Computed values

formula  space group  method  calculated least direct gap with spin-orbit coupling [eV]
PtB2S4O16  No. 2  r2SCAN+rVV10  2.71
In3CaTl3I8  No. 166  r2SCAN+rVV10  1.65
TlK2AsBr6  No. 146  r2SCAN+rVV10  1.50
UCd2O5  No. 15  r²SCAN  1.98
HgAgBr3  No. 36  r2SCAN+rVV10  1.12
CuAc2LaS5  No. 36  r²SCAN  0.31
SnK2I2Br2  No. 12  r2SCAN+rVV10  2.44
Cd2GeI6  No. 166  r2SCAN+rVV10  2.37
Ac2SeF4  R-3m  r²SCAN  4.11
Tl3YBi2S6  C2/m  r2SCAN+rVV10  1.26